Calculated properties

Formula, Symmetry, Method, Result
nickel gallium phosphide (Ni₅GaP), "P4/mmm, tetragonal", HSE03, theoretical band gap 0.0 eV
niobium boride (NbB), "Pnma, orthorhombic", PBEsol+DMFT, long-time d-shell moment in the paramagnet (maximum over sites) 0.076 μ_B; highest instantaneous on-site magnetic moment of the d electrons 1.682 μ_B; QP mass enhancement 1.070